{"compound": "orthorhombic AsGeRh2", "space_group": "Pmn21, #31", "method": "r2SCAN meta-GGA", "average interband ε₂ between 800 and 2500 nm": 12}
{"compound": "tetragonal CuGa2Nb", "space_group": "P4/mmm, #123", "method": "r2SCAN meta-GGA", "average interband ε₂ between 800 and 2500 nm": 13}
{"compound": "La2NiIr3Al4", "space_group": "P-4m2", "method": "r2SCAN meta-GGA", "average interband ε₂ between 800 and 2500 nm": 35}
{"compound": "tetragonal HfLaPt", "space_group": "P4/nmm, #129", "method": "r2SCAN meta-GGA", "average interband ε₂ between 800 and 2500 nm": 17}
{"compound": "orthorhombic AsRh2Sn", "space_group": "Pmn21, #31", "method": "r2SCAN meta-GGA", "average interband ε₂ between 800 and 2500 nm": 19}
{"compound": "tetragonal GeLaPdSi2", "space_group": "I4mm, #107", "method": "r2SCAN meta-GGA", "average interband ε₂ between 800 and 2500 nm": 32}
{"compound": "trigonal BaPtSr", "space_group": "P3m1, #156", "method": "r²SCAN+rVV10", "average interband ε₂ between 800 and 2500 nm": 21}
{"compound": "tetragonal HfRh5Sc2Si2", "space_group": "P4/mbm, #127", "method": "r2SCAN meta-GGA", "average interband ε₂ between 800 and 2500 nm": 28}
{"compound": "Mg5Au3Zn", "space_group": "P63/mcm", "method": "r2SCAN meta-GGA", "average interband ε₂ between 800 and 2500 nm": 63}
{"compound": "rhombohedral Ge3SSc8Te4", "space_group": "R-3m, #166", "method": "r2SCAN meta-GGA", "average interband ε₂ between 800 and 2500 nm": 7.6}
{"compound": "monoclinic P6Sc5Zr", "space_group": "C2/m, #12", "method": "r2SCAN meta-GGA", "average interband ε₂ between 800 and 2500 nm": 6.8}
{"compound": "monoclinic La2Ru2Sn", "space_group": "C2/c, #15", "method": "r2SCAN meta-GGA", "average interband ε₂ between 800 and 2500 nm": 36}
{"compound": "LaAuSbS", "space_group": "R-3m", "method": "r²SCAN+rVV10", "average interband ε₂ between 800 and 2500 nm": 13}
{"compound": "Tb10B2Br15", "space_group": "P-1", "method": "r²SCAN+rVV10", "average interband ε₂ between 800 and 2500 nm": 6.3}
{"compound": "orthorhombic Ge2La4N", "space_group": "Cmce, #64", "method": "r2SCAN meta-GGA", "average interband ε₂ between 800 and 2500 nm": 14}
{"compound": "orthorhombic BiTe3Zr4", "space_group": "Pmmn, #59", "method": "r²SCAN+rVV10", "average interband ε₂ between 800 and 2500 nm": 21}
{"compound": "orthorhombic Ba2Si3", "space_group": "Cmcm, #63", "method": "r2SCAN meta-GGA", "average interband ε₂ between 800 and 2500 nm": 24}
{"compound": "PtSi", "space_group": "Cmcm", "method": "r2SCAN meta-GGA", "average interband ε₂ between 800 and 2500 nm": 21}
{"compound": "orthorhombic Au4GaMg", "space_group": "Cmmm, #65", "method": "r2SCAN meta-GGA", "average interband ε₂ between 800 and 2500 nm": 31}
{"compound": "monoclinic AsPSb2Th4", "space_group": "P2/m, #10", "method": "r²SCAN+rVV10", "average interband ε₂ between 800 and 2500 nm": 24}
{"compound": "orthorhombic Ag3Au2Ga", "space_group": "Pmm2, #25", "method": "r2SCAN meta-GGA", "average interband ε₂ between 800 and 2500 nm": 48}
{"compound": "tetragonal B2CaCoRu", "space_group": "I-4m2, #119", "method": "r2SCAN meta-GGA", "average interband ε₂ between 800 and 2500 nm": 8.9}
{"compound": "tetragonal CoMn2Zn", "space_group": "P4mm, #99", "method": "r2SCAN meta-GGA", "average interband ε₂ between 800 and 2500 nm": 21}
{"compound": "rhombohedral Ca2CeN2", "space_group": "R-3m, #166", "method": "r²SCAN+rVV10", "average interband ε₂ between 800 and 2500 nm": 4.3}